Computed values

1. 6R-TaSe2 in R3m: r2SCAN+rVV10 G 30.9 GPa, Young's modulus E 75.7 GPa, transverse contraction ratio 0.22, density 8.49 g/cc, bulk modulus 36.7 GPa, universal anisotropy 3.6; vs experiment: TaSe2 (2H, P63/mmc): density 8.669 g/cm³; TaSe2 (phase not stated): bulk modulus 44 GPa